Computed values

Crystal, Symmetry, Case, Theory, Remark, Result
palladium zirconium fluoride PdZrF6, "R-3, no. 148", -, DFT (r2SCAN), -, Néel temperature 17 K; MFA critical temperature T_c 23 K; paramagnetic Curie–Weiss temperature -28 K; magnon band width 6.5 meV; maximum magnon velocity v_max 4.5 km s⁻¹
SrMn(SO4)2, R-3, -, r²SCAN+U, -, E_form -2.2 eV per atom
In4AsP3, P-43m, -, r²SCAN and r²SCAN+rVV10, -, optical dielectric constant 10.3; ionic dielectric constant 2.90; refractive index n 3.20; birefringence 0.000; electronic zero-frequency reflectivity R(0) 0.275; optical polarizability 37.7 Å³ per formula unit
LaB3O6, "C2/c, no. 15", holes in the valence band, HSE06+SOC, -, thermopower S with 1e+18 carriers/cm³ at 900 K 808 μV K⁻¹; thermopower S with 1e+19 carriers/cm³ at 900 K 610 μV K⁻¹; thermopower S with 1e+20 carriers/cm³ at 900 K 411 μV K⁻¹; thermopower S with 1e+21 carriers/cm³ at 900 K 211 μV K⁻¹
Nb2Mn3Si, R-3m, -, SevenNet-l3i5 (machine-learned potential), -, lowest zone-center optical phonon frequency (negative if imaginary) 125.3 1/cm
HgZn3Te4, Pmn21, "Bi substituting for Te (site 1 of 3), 1 in 16", mBEEF, doubtful: it includes the strain energy of another functional's geometry, substitutional energy 1.8 eV
yttrium rhodium germanide Y3Rh2Ge4, "C2/m, no. 12", -, DFT (r2SCAN), -, interband contribution to ε_2 at 3 eV 13; interband contribution to ε_2 at 5 eV 8.9
rubidium cerium scandium selenide Rb3Ce2ScSe6, "C2/m, no. 12", -, r²SCAN+rVV10, -, energy above hull (E_hull) 19 meV/atom; atomisation energy per atom 4.58 eV per atom; ρ 4.71 g/cc
Zr3Mn3Ge2Si, "P-62m, no. 189", -, DFT (r2SCAN), -, net magnetization 0.63 T; spin polarization of the density of states at the Fermi level 42 %
IrZnGa2 intermetallic, "Cmcm, no. 63", -, DFT (r2SCAN), -, elastic stiffness C44 30.7 GPa; elastic stiffness C55 82.0 GPa; elastic stiffness C66 65.4 GPa
ordered Cs0.6Na0.4I0.6Cl0.4, "I4/mmm, no. 139", -, r²SCAN+rVV10, -, average atomic basin volume of cesium from Bader analysis 42.0 Å3; average atomic basin volume of sodium from Bader analysis 9.6 Å3; average atomic basin volume of iodine from Bader analysis 62.1 Å3; average atomic basin volume of chlorine from Bader analysis 39.4 Å3
strontium lanthanum gallium selenide Sr2LaGaSe5, "Cmc21, no. 36", -, r²SCAN+rVV10, -, avg. Bader charge (Sr) 1.53 e; avg. Bader charge (La) 1.82 e; avg. Bader charge (Ga) 1.00 e; avg. Bader charge (Se) -1.18 e
niobium gallium carbide Nb2GaC, "R-3m, no. 166", -, DFT (r2SCAN), "metallic, and in good metals electrons carry most of the heat", "electron thermal conductivity k_e at room temperature (WF law) 22 W/mK; B/G 2.28; longitudinal speed of sound 6.06 km s⁻¹; transverse sound velocity 3.19 km s⁻¹; average elastic wave velocity v_m 3.56 km s⁻¹; T_Debye 434 K; κ_ph,min 1.2 W/mK"
CdAlAsSe, R3m, As on Se's site, "r²SCAN+rVV10, against HSE06's band edges", -, "acceptor ionization energy 0.68 eV; ionization energy of the deepest defect level, measured from the nearer band edge 0.68 eV"
TiVO4, Pmn21, -, TM, -, total magnetic moment per atom 0.2 Bohr magnetons per atom
I41/a SrMoO4(101) on R3m MoS2(0001), -, -, r²SCAN+rVV10 with HSE06 band edges, -, VBO (SrMoO4 relative to MoS2) -1.26 eV; CBO (SrMoO4 relative to MoS2) 2.51 eV
BeCN2, "I-4m2, no. 119", -, DFT (r2SCAN), -, "root mean square atomic displacement (Be, ∥ c, 298 K) 0.077 Å; rms vibrational amplitude of beryllium in a direction perpendicular to c at 298 K 0.090 Å; root mean square atomic displacement (C, ∥ c, 298 K) 0.071 Å; rms vibrational amplitude of carbon in a direction perpendicular to c at 298 K 0.080 Å; root mean square atomic displacement (N, ∥ c, 298 K) 0.071 Å; rms vibrational amplitude of nitrogen in a direction perpendicular to c at 298 K 0.091 Å"
Sr7Sn2Bi2, R-3m, "temperature: 900, bands: hse06, carriers: holes, doping: 19", perturbation theory (r²SCAN), -, ε_∞ (AMSET input) 9.1
Co2Mn3Fe(PO4)6, "P1, no. 1", -, r²SCAN+U, -, elastic stiffness C44 64.2 GPa; elastic stiffness C55 49.5 GPa; elastic stiffness C66 45.3 GPa; elastic stiffness C14 1.5 GPa; elastic stiffness C15 17.4 GPa; elastic stiffness C16 -12.6 GPa
Ba2SeO5, "I4mm, no. 107", -, hybrid DFT (HSE06), -, calculated bandgap 3.9 eV
I4/mcm Fe2B(101) on R-3m MgCN2(01-12), -, -, r²SCAN+rVV10, this method failed a lab check: work of separation, separation work 1.09 J/m2
In4Ga3P3As4, "R3m, no. 160", +3% [0001] uniaxial strain, PET-OMat-S (machine-learned potential), -, mean atomic volume 26 Å3/atom
Ba7CaIr2O12, R32, -, DFT (r2SCAN), -, E_form -2.4 eV per atom
rutile (TiO2), -, Ir_Ti, hybrid DFT (HSE06), -, transition level ε(+3/+2) measured from the VBM 0.26 eV; transition level ε(+3/+2) measured down from the CBM 3.14 eV; transition level ε(+2/+1) measured from the VBM 0.88 eV; transition level ε(+2/+1) measured down from the CBM 2.53 eV; transition level ε(+1/0) measured from the VBM 1.43 eV; transition level ε(+1/0) measured down from the CBM 1.97 eV